Simulation summary

[PBEsol] Ag2InBS4 [I-4, tetragonal], (100) slab, 8.3 Å thick film: surface electron affinity = 4.47 eV
[HSEsol+SOC] Ca2BiF [P4/nmm, tetragonal], (001) slab, 8.8 Å thick film: surface electron affinity = 1.94 eV
[HSE06] Y3AgO6 [P-1, triclinic], (1-10) slab, O termination above O and O, from the bulk band edges: surface electron affinity = 4.69 eV
[r2SCAN] Ga5P4Sb [I-4], (100) surface, 17.6 Å film: surface electron affinity = 3.54 eV